## Ge2Sb2Se5 (space group P-3m1), neutral Vac_Ge defect, Ge-rich
r²SCAN+rVV10 results
defect formation energy without geometry optimisation: 0.32 eV
change in total magnetic moment: 0.0 Bohr magnetons

## AgCd2GaTe4 (space group I-42m), neutral Te vacancy, Te-rich
r²SCAN+rVV10 results
defect formation energy without geometry optimisation: 3.65 eV
change in total magnetic moment: 0.0 Bohr magnetons

## β-mercuric chromate, neutral Vac_O defect, site 8g at 0.24 0.47 0.25, O-rich
r2SCAN meta-GGA results
defect formation energy without geometry optimisation: 3.48 eV
change in total magnetic moment: 0.0 Bohr magnetons

## FeCoAl2 (space group P4/mmm), neutral Fe vacancy, Fe-rich
r2SCAN meta-GGA results
defect formation energy without geometry optimisation: 0.92 eV

## Zr5Sn4 (space group P63/mcm), neutral Zr vacancy, site 6g at 0.28 0 0.25, Zr-rich
r2SCAN meta-GGA results
defect formation energy without geometry optimisation: 2.85 eV
change in total magnetic moment: 0.0 Bohr magnetons

## Zr3O (space group R32), neutral Zr vacancy, site 9d at 0.34 0 0, Zr-rich
r2SCAN meta-GGA results
defect formation energy without geometry optimisation: 3.25 eV
change in total magnetic moment: 0.0 Bohr magnetons

## spinel MnSc2Se4, neutral Vac_Se defect, Se-rich
r2SCAN meta-GGA results
defect formation energy without geometry optimisation: 4.63 eV

## BiSb3Te6 (space group R-3m), neutral Vac_Te defect, site 18h at 0.16 0.84 0.12, Te-rich
r²SCAN+rVV10 results
defect formation energy without geometry optimisation: 1.79 eV
change in total magnetic moment: 0.0 Bohr magnetons

## tetragonal lutetium pyrogermanate, neutral Vac_Lu defect, Lu-rich
r2SCAN meta-GGA results
defect formation energy without geometry optimisation: 16.78 eV
change in total magnetic moment: 1 Bohr magnetons

## Y5Ge2O12 (space group C2/m), neutral O vacancy, site 8j at 0.16 0.26 0.58, O-rich
r2SCAN meta-GGA results
defect formation energy without geometry optimisation: 2.05 eV
change in total magnetic moment: -2.2 Bohr magnetons

## Sc6P3Se2S (space group C2/m), neutral Vac_P defect, site 2a at 0 0 0, P-rich
r2SCAN meta-GGA results
defect formation energy without geometry optimisation: 4.22 eV
change in total magnetic moment: 0.0 Bohr magnetons

## L12 FeNi3 (space group Pm-3m), neutral Fe vacancy, Fe-rich
r2SCAN meta-GGA results
defect formation energy without geometry optimisation: 1.88 eV
change in total magnetic moment: -3.3 Bohr magnetons

## BaAg2Te2 (space group Pnma), neutral Vac_Ag defect, site 4c at 0.06 0.25 0.55, Ag-rich
r²SCAN+rVV10 results
defect formation energy without geometry optimisation: 0.45 eV

## BaMgRhIn3 (space group Pmma), neutral Vac_Mg defect, Mg-rich
r2SCAN meta-GGA results
defect formation energy without geometry optimisation: 1.95 eV
change in total magnetic moment: 0.0 Bohr magnetons

## ordered Hg0.25Cd0.75Te (space group P-43m), neutral Vac_Hg defect, Hg-rich
r²SCAN+rVV10 results
defect formation energy without geometry optimisation: 2.32 eV
change in total magnetic moment: 0.0 Bohr magnetons

## palladium(II) selenide (space group P4_2/m), neutral Vac_Pd defect, site 2e at 0 0 0.25, Pd-rich
r2SCAN meta-GGA results
defect formation energy without geometry optimisation: 2.06 eV
change in total magnetic moment: 0.0 Bohr magnetons